Simulation summary

strontium zinc oxide (Sr2ZnO3) (Pnma) by hybrid DFT (HSE06) -> calculated smallest direct gap 4.30 eV, calculated Eg (with SOC) 4.29 eV
lithium tantalum telluride (Li3TaTe4) (P-43m) by DFT (PBEsol) -> atomic volume 34.7 Å³/atom
beryllium diphosphide (BeP2) (P2_1/c), conduction electrons by HSE06 with spin–orbit coupling -> Seebeck coefficient α for a doping density of 1e+18/cm³ at 900 K -655 uV/K, Seebeck coefficient α for a doping density of 1e+19/cm³ at 900 K -457 uV/K, Seebeck coefficient α for a doping density of 1e+20/cm³ at 900 K -264 uV/K, Seebeck coefficient α for a doping density of 1e+21/cm³ at 900 K -104 uV/K
Ni-Ga-Al compound Ni9GaAl2 (P4/mmm) by DFT (r2SCAN) -> volume-normalized absorption cross section of a small nanosphere in water (400–700 nm) 17 μm²/μm³, volume-normalized absorption cross section of a small nanosphere in water (700–1350 nm) 3.1 μm²/μm³
cubic InSb(100)/hexagonal CrSi2(10-10) interface by r2SCAN+rVV10 -> minimum atom–atom distance between film and substrate 2.64 Å
cesium rubidium mercury fluoride (CsRb2HgF6) (P2_1/c) by hybrid DFT (HSE06) -> calculated smallest direct gap 1.59 eV, calculated Eg (with SOC) 1.62 eV
CaCu2O3 (Pmmn), neutral Cu vacancy, Cu-rich by DFT (r2SCAN) -> energy of formation 1.82 eV
Zr3O3N2 (Cm) by DFT (r2SCAN) -> wavenumber of the most intense Raman band 641 1/cm, Raman peak area percent (strongest line) 14, Raman efficiency dS/dΩ of the most intense line 290 ×10⁻⁹ per cm per sr, summed Raman efficiency ΣS_i (all peaks) 2000 ×10⁻⁹ per cm per sr, mean ε∞ 5.42
cesium cerium fluoride (CsCeF6) (P4_2/m) by DFT (r2SCAN) -> energy above hull (E_hull) 101 meV/atom, cohesive energy (E_coh) 4.47 eV atom⁻¹, ρ_calc 3.83 g cm⁻³
hexagonal Ti2InN(0001)/tetragonal Ga2Te5(100) interface by r2SCAN+rVV10 (remark: this method failed a lab check: work of separation) -> work of separation per unit area 2.55 J/m²
scandium vanadium nitride (Sc2VN3) (Immm) by DFT (r2SCAN) -> ΔHf -1.85 eV atom⁻¹
calcium magnesium oxide (Ca2MgO3) (Immm), (010) face, 11.6 Å slab by DFT (PBEsol) -> surface ionization potential 4.34 eV